Formula & Space group & Case & Theory & Result \\
\hline
Ca$_2$BiSb$_2$ & Immm, No. 71 & -2.4% (100) biaxial strain & PBEsol+D3(BJ) & volume 27 Å³/atom \\
RbI (100) on WSe$_2$ (0001) & - & - & r2SCAN+rVV10 & work of separation 0.213 J/m^2; shortest interatomic distance across the interface 3.69 Å; interface dipole (ID) -0.127 eV \\
KAg2FeV2O8 & P-3 & - & r2SCAN+U & electron effective mass 5.20 m₀ \\
Rh$_5$Zn$_4$Si & P4/mmm, No. 123 & - & DFT-r2SCAN & PDOS(E$_F$) of rhodium 4d orbitals per eV per atom of Rh 0.45; PDOS(E$_F$) of zinc 3d orbitals per eV per atom of Zn 0.016; PDOS(E$_F$) of silicon 3p orbitals per eV per atom of Si 0.11 \\
MnPt$_5$ & P4/mmm, No. 123 & - & DFT-r2SCAN & bulk modulus B 236 GPa \\
ZnGeF4 & P-1 & - & DFT-HSE06 & high-frequency dielectric constant 2.68; optical index n 1.64; birefringence magnitude 0.062; sub-bandgap reflectance 0.058; electronic dipole polarizability 6.71 Å³ per formula unit \\
Sr2ZnO2Br2 & C2/m & +1% biaxial strain in the (100) plane & DFT-PBEsol & strain energy per atom 0.861 meV/atom; mean biaxial stress (tension positive) 0.635 GPa \\
GaAlO$_3$ & Cmc2$_1$, No. 36 & - & HSE06+D3(BJ) & energy at which optical absorption first reaches 10 per micrometre 5.913 eV; reflectance R at λ = 589 nm 7.976 %; refractive index n (λ = 589 nm) 1.787; extinction coefficient k at 589 nm 0.000; refractive index n (λ = 193 nm) 2.036; extinction coefficient k at 193 nm 0.212 \\